DFT results

| Crystal | Space group | Case | Functional | Result | lab value |
|---|---|---|---|---|---|
| tetragonal Zr₂Ge | I4/mmm | - | DFT (PBEsol) | lowest optical phonon at the zone centre (negative if imaginary) 103.7 cm⁻¹ | - |
| cubic MnBiO₃ | Pm-3m | - | r²SCAN+SOC | density of states within about 0.2 eV of the Fermi level 0.254 states/eV per atom; largest spin moment on one atom 3.575 μB; largest orbital moment on one atom, in size 0.016 μB | MnBiO3 (monoclinic perovskite, C2): ordered moment = 3.2 μB (for Mn, 20 K, neutron powder diffraction) |
| Ga2Al2N3As | Cmm2 | on the lattice of Ga2Al2N3P | PET-OMat-S (machine-learned potential) | lowest optical phonon at the zone centre (negative if imaginary) 125.3 cm⁻¹ | - |
| Ge/Si₀.₇₈₁₂₅Ge₀.₂₁₈₇₅ heterojunction, coherently strained to (001)-oriented Si₀.₇₅Ge₀.₂₅ | - | - | HSE06 + SOC | electron barrier from the first layer into the second -0.370 eV; hole barrier from the first layer into the second 0.810 eV; computed first layer's gap 0.583 eV; computed second layer's gap 1.023 eV | - |